crystal; space group; theory; remark; result
Pd6Ag2Au; Fmmm; r²SCAN; -; "energy above hull 12 meV/atom; cohesive energy 3.80 eV/atom; states at Fermi level 0.95 per eV per atom; unenhanced Sommerfeld coefficient 20.07 mJ/(mol K²); density 12.38 g/cm³; formation energy with spin-orbit coupling -0.054 eV/atom"
a-Pd4Cu3NiP2; -; r²SCAN; a learned potential made the glass; "states at Fermi level 0.37 per eV per atom; bare Sommerfeld coefficient 1.06 ×10⁻⁴ k_B/K per atom"
half-Heusler LiMgSb; -; PET-OMAD-S (machine-learned potential); -; "lowest optical phonon at the zone centre (negative if imaginary) 217.2 cm⁻¹; mean linear thermal expansion coefficient at 300 K 16.26 10⁻⁶/K; mean Grüneisen parameter at 300 K 1.128; heat capacity at constant pressure at 300 K 70.14 J/(mol K); entropy at 298.15 K 95.19 J/(mol K)"
Ga12Pt7Sr2; P-6, #174; r²SCAN; -; "energy above hull 20 meV/atom; cohesive energy 4.43 eV/atom; states at Fermi level 0.27 per eV per atom; unenhanced Sommerfeld coefficient 13.4 mJ/(mol K²); density 10.74 g/cm³; formation energy with spin-orbit coupling -0.726 eV/atom"
Sr2Hf3O8; C2/m; r²SCAN, harmonic, at constant volume; -; harmonic heat capacity at 298 K by r2SCAN 257 J/(mol K)
SrCoIrO6; P312; r²SCAN+U; -; "isochoric heat capacity (50 K) 29.7 J/(mol K); isochoric heat capacity (100 K) 69.3 J/(mol K); isochoric heat capacity (200 K) 131.4 J/(mol K); isochoric heat capacity (298 K) 168.3 J/(mol K); isochoric heat capacity (600 K) 207.0 J/(mol K); isochoric heat capacity (1000 K) 217.8 J/(mol K)"
Zn(O2)F2; P2/c; r²SCAN+rVV10; -; "isochoric heat capacity (50 K) 37.0 J/(mol K); isochoric heat capacity (100 K) 65.5 J/(mol K); isochoric heat capacity (200 K) 94.5 J/(mol K); isochoric heat capacity (298 K) 105.5 J/(mol K); isochoric heat capacity (600 K) 116.0 J/(mol K); isochoric heat capacity (1000 K) 120.5 J/(mol K)"
SeTe2; P63mc, #186; r²SCAN+rVV10; -; "vibrational entropy (50 K) 27.3 J/(mol K); vibrational entropy (100 K) 64.2 J/(mol K); vibrational entropy (200 K) 111.0 J/(mol K); vibrational entropy (298 K) 140.1 J/(mol K); vibrational entropy (600 K) 191.7 J/(mol K); vibrational entropy (1000 K) 229.8 J/(mol K)"
O3-NaS2Ti; -; PBEsol+DMFT; -; electronic heat capacity coefficient γ 11.076 mJ/(mol K²)
AgSe2Te3Y6; C2/m, #12; r²SCAN+rVV10; -; "energy above hull 24 meV/atom; cohesive energy 5.04 eV/atom; states at Fermi level 0.40 per eV per atom; unenhanced Sommerfeld coefficient 11.4 mJ/(mol K²); density 6.10 g/cm³; formation energy with spin-orbit coupling -1.521 eV/atom"
H6Na4Os; R-3c, #167; r²SCAN; -; "vibrational entropy (50 K) 22 J/(mol K); vibrational entropy (100 K) 66 J/(mol K); vibrational entropy (200 K) 141 J/(mol K); vibrational entropy (298 K) 198 J/(mol K); vibrational entropy (600 K) 331 J/(mol K); vibrational entropy (1000 K) 451 J/(mol K)"
GaRh2Zn; Pmma, #51; r²SCAN; -; "energy above hull 16 meV/atom; cohesive energy 4.46 eV/atom; states at Fermi level 0.28 per eV per atom; unenhanced Sommerfeld coefficient 2.68 mJ/(mol K²); density 10.58 g/cm³"